Simulation summary

formula, space group, method, result
V2NbC, #63, DFT-PBEsol, unit cell volume (16 atoms) 186.1 Å³
Bi2PbPo4, #166, HSE06+D3, "unit-cell volume (hexagonal axes, 21 atoms) 724.3 Å³"
InPS, #11, DFT-r2SCAN, unit-cell volume (Z = 2) 124.1 Å³
CuAlO2, Pna21, PBEsol+D3(BJ), unit cell volume 169.4 Å³; number of formula units Z 4
Ca2SrO3, #71, r²SCAN+D4, cell volume V (12 atoms) 188.3 Å³
Cu3Au-type Ir3Nb, -, SCAN, cell volume V (Z = 1) 57.25 Å³
AuCa2N, #63, DFT-r2SCAN, cell volume V (16 atoms) 316.4 Å³
Sn3Bi2Se6, P-31m, HSEsol+SOC, unit cell volume 312.8 Å³; number of atoms in the cell 11; volume per atom 28.44 Å³
CsI, Fm-3m, LAK, volume of the unit cell 467.0 Å³; number of formula units Z 4
ordered Hf1.5Ti0.5TaN3, #156, DFT-r2SCAN, unit cell volume (12 atoms) 130.6 Å³
sodium borohydride, #137, revPBE, volume of the conventional unit cell (Z = 2) 121.2 Å³
Co4P4Se3S, R3, DFT-PBEsol, conventional cell volume (hexagonal axes) 493.6 Å³; number of formula units Z 3; volume per atom 13.71 Å³